Crystal; Symmetry; Method; Remark; Mean electronic relative permittivity; Long-wavelength refractive index (mean over directions)
Pb5Sn3O12; P1; r2SCAN; doubtful; 6.282; 2.506